Calculated properties

DFT-r2SCAN run on BiInAu2 (space group Pm) finished: CIE L* = 90, a* coordinate in CIELAB color space = 1, b* value = 2, chroma C* = 2
DFT-r2SCAN run on YNiGa2 (space group Cmcm) finished: CIE L* = 77, a* coordinate in CIELAB color space = 4, b* value = 6, chroma C* = 7
DFT-r2SCAN run on AgCu2La3 (space group P4/mmm) finished: CIE L* = 76, a* coordinate in CIELAB color space = -1, b* value = -1, chroma C* = 2
DFT-r2SCAN run on MgCu2Ga3 (space group Immm) finished: CIE L* = 89, a* coordinate in CIELAB color space = 1, b* value = 2, chroma C* = 2
DFT-r2SCAN run on BiPd2 (space group I4/mmm) finished: CIE L* = 77, a* coordinate in CIELAB color space = 3, b* value = -1, chroma C* = 3
DFT-r2SCAN run on RhLi2Ge2 (space group R-3m) finished: CIE L* = 77, a* coordinate in CIELAB color space = 5, b* value = 4, chroma C* = 6
DFT-r2SCAN run on MoSi2-type PdZr2 finished: CIE L* = 83, a* coordinate in CIELAB color space = 1, b* value = 2, chroma C* = 2
DFT-r2SCAN run on Pd2Ni4Sc2B (space group P4/mmm) finished: CIE L* = 82, a* coordinate in CIELAB color space = -3, b* value = 8, chroma C* = 9